Calculated properties

LiSmCu₂P₂ (space group P3̄m1, No. 164) / r2SCAN / electron-phonon coupling strength 0.12 / relative contribution of the three lowest phonon branches to λ 25 % / superconducting critical temperature T_c in the absence of 4f moments 0.00 K / SC transition temperature including gap anisotropy in the absence of 4f moments 0.00 K / γ (with electron-phonon mass enhancement) 0.98 mJ/(K² mol of formula units) / total density of states at E_F (spin up + spin down) 0.06 per eV per atom
Mg₃Ir (space group P6₃cm, No. 185) / PBEsol+SOC / electron-phonon coupling strength 0.22 / relative contribution of the three lowest phonon branches to λ 18 % / T_c 0.00 K / anisotropic T_c 0.00 K / γ (with electron-phonon mass enhancement) 4.2 mJ/(K² mol of formula units) / total density of states at E_F (spin up + spin down) 0.37 per eV per atom
Nb4GaSnC2 (space group P-6m2) / r2SCAN / electron-phonon coupling strength 0.60 / relative contribution of the three lowest phonon branches to λ 15 % / T_c 3.7 K / anisotropic T_c 4.2 K / Tc (McMillan) 4.2 K / Tc (Allen-Dynes) 4.4 K
Ta₃C₂ (space group R3̄m, No. 166) / r2SCAN / electron-phonon coupling strength 0.38 / relative contribution of the three lowest phonon branches to λ 28 % / T_c 0.28 K / anisotropic T_c 0.27 K / Tc (McMillan) 0.35 K / Tc (Allen-Dynes) 0.35 K
hafnium metal (space group P6₃/mmc, No. 194) / r2SCAN / electron-phonon coupling strength 0.80 / relative contribution of the three lowest phonon branches to λ 28 % / T_c 4.5 K / anisotropic T_c 4.7 K / Tc (McMillan) 4.6 K / Tc (Allen-Dynes) 4.8 K [lab value: Hf (hcp, P63/mmc): electron–phonon coupling constant = 0.41 (by McMillan's formula, from Tc and Debye temperature with mu* = 0.17); Hf (hexagonal, P63/mmc): superconducting temperature = 0.13 K]
LaZnAl₂Si (space group I4mm, No. 107) / r2SCAN / electron-phonon coupling strength 0.54 / relative contribution of the three lowest phonon branches to λ 32 % / T_c 1.9 K / anisotropic T_c 2.0 K / Tc (McMillan) 2.2 K / Tc (Allen-Dynes) 2.2 K
Tb2Pd2In (space group P4/mbm) / r2SCAN / electron-phonon coupling strength 0.40 / relative contribution of the three lowest phonon branches to λ 21 % / superconducting critical temperature T_c in the absence of 4f moments 0.18 K / SC transition temperature including gap anisotropy in the absence of 4f moments 0.27 K / McMillan estimate of T_c with the 4f electrons treated as non-magnetic 0.21 K / Allen-Dynes superconducting critical temperature in the absence of 4f moments 0.21 K
EuPt₂ (space group Fd3̄m, No. 227) / PBEsol / EPC constant λ for minority-spin electrons 0.67 / λ_tr (minority spin) 0.69
LaMg₂Sb₂ (space group P3̄m1, No. 164) / PBEsol+SOC / electron-phonon coupling strength 0.34 / relative contribution of the three lowest phonon branches to λ 47 % / T_c 0.00 K / anisotropic T_c 0.00 K / γ (with electron-phonon mass enhancement) 6.7 mJ/(K² mol of formula units) / total density of states at E_F (spin up + spin down) 0.43 per eV per atom